cubic Li3SbO4 [P-43m]; PBE; unit-cell volume 160.1 Å³; number of atoms in the cell 8; volume per atom 20.01 Å³
triclinic Mn6V2O11 [P-1]; r2SCAN+U; unit cell volume 273.2 Å³; number of formula units Z 1
kesterite Cu2ZnSnS4; HISS; conventional cell volume 319.2 Å³; number of formula units Z 2; volume per atom 19.95 Å³
trigonal BaMg5Bi4 [P-3m1]; r2SCAN; volume of the unit cell 310.7 Å³; number of formula units Z 1